DFT results

Formula	Symmetry	Functional	Result
LaIr2SnSb	P4/nmm	r2SCAN meta-GGA	C11 195 GPa; C12 90.4 GPa; C13 129 GPa; C33 209 GPa; C44 48.8 GPa; C66 42.7 GPa
Hf3Mn2S8	C2/m	r2SCAN meta-GGA	C44 37.0 GPa; C55 29.0 GPa; C66 15.4 GPa; C15 19.8 GPa; C25 1.6 GPa; C35 10.3 GPa
double perovskite MgCa2TeO6	-	r2SCAN meta-GGA	C11 246 GPa; C12 87.5 GPa; C13 92.0 GPa; C22 241 GPa; C23 88.7 GPa; C33 240 GPa
CuCdSe2O6	P2_1/c	r2SCAN meta-GGA	C11 91.7 GPa; C12 36.6 GPa; C13 37.8 GPa; C22 45.4 GPa; C23 23.8 GPa; C33 78.7 GPa